Sn2Pb2S3Se (Pmmm) by DFT-LDA → unit-cell volume 197.9 Å³, number of formula units Z 1, volume per atom 24.74 Å³